Crystal; Symmetry; Theory; Imaginary part of the film's refractive index at 248 nm; n_film(248 nm)
CsGaTe₂; No. 140; r2SCAN+rVV10 with the gap of HSE06, with independent particles; 1.42; 3.00